r2SCAN+rVV10 run on amorphous Al0.45Si0.3Y0.25O1.37N0.187 (remark: a learned potential made the glass) finished: harmonic heat capacity at 500 K = 0.787 J/g·K, harmonic heat capacity at 600 K = 0.828 J/g·K
r2SCAN+rVV10 run on amorphous 52.7B2O3·47.3CaO (remark: a learned potential made the glass) finished: harmonic heat capacity at 100 K = 0.324 J/g·K, harmonic heat capacity at 150 K = 0.482 J/g·K, harmonic heat capacity at 200 K = 0.612 J/g·K, harmonic heat capacity at 250 K = 0.723 J/g·K, harmonic heat capacity at 300 K = 0.817 J/g·K, harmonic heat capacity at 400 K = 0.965 J/g·K
r2SCAN+rVV10 run on amorphous Ga19Se81 (remark: a learned potential made the glass) finished: harmonic heat capacity at 500 K = 0.317 J/g·K, harmonic heat capacity at 600 K = 0.319 J/g·K
r2SCAN+rVV10 run on amorphous Ga6Ge25Sb14Se55 (remark: a learned potential made the glass) finished: harmonic heat capacity at 500 K = 0.296 J/g·K, harmonic heat capacity at 600 K = 0.298 J/g·K
r2SCAN+rVV10 run on amorphous Ge41As20Te39 (remark: a learned potential made the glass) finished: harmonic heat capacity at 500 K = 0.260 J/g·K, harmonic heat capacity at 600 K = 0.261 J/g·K
r2SCAN+rVV10 run on amorphous Cu30As10Te54Se6 (remark: a learned potential made the glass) finished: harmonic heat capacity at 500 K = 0.246 J/g·K, harmonic heat capacity at 600 K = 0.247 J/g·K
r2SCAN+rVV10 run on amorphous Hf0.4Y0.23Al0.21Zr0.16O1.599N0.12 (remark: a learned potential made the glass) finished: harmonic heat capacity at 500 K = 0.433 J/g·K, harmonic heat capacity at 600 K = 0.448 J/g·K
r2SCAN+rVV10 run on amorphous Sb47Te24Se29 (remark: a learned potential made the glass) finished: harmonic heat capacity at 500 K = 0.223 J/g·K, harmonic heat capacity at 600 K = 0.224 J/g·K
r2SCAN+rVV10 run on amorphous Ag5Ge17Se50S28 (remark: a learned potential made the glass) finished: harmonic heat capacity at 500 K = 0.366 J/g·K, harmonic heat capacity at 600 K = 0.369 J/g·K
r2SCAN+rVV10 run on amorphous (HfO2)0.76(SiO2)0.24 (remark: a learned potential made the glass) finished: harmonic heat capacity at 500 K = 0.372 J/g·K, harmonic heat capacity at 600 K = 0.387 J/g·K
r2SCAN+rVV10 run on amorphous 77.9SnO2·19.5MgO·2.6Ga2O3 (remark: a learned potential made the glass) finished: harmonic heat capacity at 500 K = 0.488 J/g·K, harmonic heat capacity at 600 K = 0.505 J/g·K
r2SCAN+rVV10 run on amorphous Si0.58Al0.33Sr0.09O1.122N0.415 (remark: a learned potential made the glass) finished: harmonic heat capacity at 500 K = 0.895 J/g·K, harmonic heat capacity at 600 K = 0.951 J/g·K
r2SCAN+rVV10 run on amorphous (Ga2O3)0.275(In2O3)0.252(SnO2)0.473 (remark: a learned potential made the glass) finished: harmonic heat capacity at 100 K = 0.172 J/g·K, harmonic heat capacity at 150 K = 0.253 J/g·K, harmonic heat capacity at 200 K = 0.316 J/g·K, harmonic heat capacity at 250 K = 0.364 J/g·K, harmonic heat capacity at 300 K = 0.399 J/g·K, harmonic heat capacity at 400 K = 0.444 J/g·K
r2SCAN+rVV10 run on amorphous 93SiO2·7P2O5 (remark: a learned potential made the glass; the cells have voids) finished: harmonic heat capacity at 500 K = 0.966 J/g·K, harmonic heat capacity at 600 K = 1.03 J/g·K
r2SCAN+rVV10 run on amorphous As26Se41Te33 (remark: a learned potential made the glass) finished: harmonic heat capacity at 100 K = 0.201 J/g·K, harmonic heat capacity at 150 K = 0.231 J/g·K, harmonic heat capacity at 200 K = 0.244 J/g·K, harmonic heat capacity at 250 K = 0.251 J/g·K, harmonic heat capacity at 300 K = 0.256 J/g·K, harmonic heat capacity at 400 K = 0.260 J/g·K
r2SCAN+rVV10 run on amorphous Sn45Zn40W15 oxide (remark: a learned potential made the glass) finished: harmonic heat capacity at 100 K = 0.174 J/g·K, harmonic heat capacity at 150 K = 0.251 J/g·K, harmonic heat capacity at 200 K = 0.310 J/g·K, harmonic heat capacity at 250 K = 0.354 J/g·K, harmonic heat capacity at 300 K = 0.387 J/g·K, harmonic heat capacity at 400 K = 0.429 J/g·K
r2SCAN+rVV10 run on amorphous Sn15As22Sb27Te36 (remark: a learned potential made the glass) finished: harmonic heat capacity at 500 K = 0.218 J/g·K, harmonic heat capacity at 600 K = 0.219 J/g·K
DFT (r2SCAN) run on amorphous W37Mo26Fe20Si17 (remark: a learned potential made the glass; some cells are partly ordered) finished: harmonic heat capacity at 500 K = 0.222 J/g·K, harmonic heat capacity at 600 K = 0.224 J/g·K
r2SCAN+rVV10 run on amorphous Ge32S68 (remark: a learned potential made the glass) finished: harmonic heat capacity at 500 K = 0.527 J/g·K, harmonic heat capacity at 600 K = 0.535 J/g·K